Calculated properties

Compound & Space group & Method & Result \\
\hline
bismuth telluride BiTe₃ & R3m & DFT-PBEsol & conventional cell volume (hexagonal axes, 12 atoms) 377.7 Å³; volume per atom 31.48 Å³ \\
strontium cadmium fluoride SrCd₂F₆ & P3̄1m & DFT-PBEsol & conventional cell volume 148.5 Å³; number of atoms in the cell 9 \\